First-principles data

Compound, Symmetry, Functional, "Undoped conductivity over relaxation time (a, 300 K) [×10¹⁸ per Ω m s]", "Undoped conductivity over relaxation time (a, 600 K) [×10¹⁸ per Ω m s]", "Undoped conductivity over relaxation time (a, 900 K) [×10¹⁸ per Ω m s]", "Undoped conductivity over relaxation time (b, 300 K) [×10¹⁸ per Ω m s]", "Undoped conductivity over relaxation time (b, 600 K) [×10¹⁸ per Ω m s]", "Undoped conductivity over relaxation time (b, 900 K) [×10¹⁸ per Ω m s]"
NbRhSi, Pnma, HSE06 + SOC, 55, 57, 60, 81, 84, 89